At the r²SCAN+U+rVV10 level, MnCrTeO₆ (space group P2₁2₁2) shows a unit cell volume (Z = 2) of 229.0 Å³.